compound  symmetry  functional  result
hafnium indium carbide MAX phase  P63/mmc  HSE06  volume of the unit cell 141.1 Å³; number of atoms in the cell 8; volume per atom 17.64 Å³
Pd (palladium)  Fm-3m  optB86b-vdW  volume of the unit cell 59.50 Å³; number of atoms in the cell 4
Ir1 O6 Sr4  R-3c  r2SCAN  volume of the unit cell (hexagonal axes, 66 atoms) 977.5 Å³; volume per atom 14.81 Å³
Ba1 Ga1 Li1 Pd1  R3m  r2SCAN  volume of the unit cell (hexagonal axes) 295.1 Å³; number of formula units Z 3
hcp yttrium  -  SCAN  volume of the unit cell 66.48 Å³; number of atoms in the cell 2; volume per atom 33.24 Å³
In2Ga4O9  P-3c1  r2SCAN  volume of the unit cell 320.1 Å³; number of formula units Z 2
Al1 Ga1 S3  Cc  PBEsol  volume of the unit cell (Z = 4) 478.7 Å³; volume per atom 23.93 Å³
YSc2GaO  Cmcm  r2SCAN  volume of the unit cell (20 atoms) 362.1 Å³
MnP-type platinum monosilicide  -  revPBE  volume of the unit cell 124.4 Å³; number of formula units Z 4
Ga3 In3 P4 Sb2  P3m1  PET-MAD-S 1.6 (machine-learned potential)  volume of the unit cell (Z = 1) 308.8 Å³
Ag3 Au1 Cu2 Sn2  Amm2  PET-OMat-S (machine-learned potential)  volume of the unit cell 287.9 Å³; number of atoms in the cell 16
cubic monocalcium silicate perovskite  -  r2SCAN0  volume of the unit cell (Z = 1) 44.70 Å³; volume per atom 8.940 Å³
Mg2NiGa  Fm-3m  r2SCAN  volume of the unit cell (16 atoms) 250.7 Å³
In3 Ni3 Sn2  Pm  PET-OMat-S (machine-learned potential)  volume of the unit cell 155.7 Å³; number of atoms in the cell 8; volume per atom 19.46 Å³
Ba24GeNb15O64  R3m  r2SCAN  volume of the unit cell (hexagonal axes) 5416 Å³; number of formula units Z 3
TaPd9Ga2  I4/mmm  MACE-MPA-0 (machine-learned potential)  volume of the unit cell 736.5 Å³; number of atoms in the cell 48; volume per atom 15.34 Å³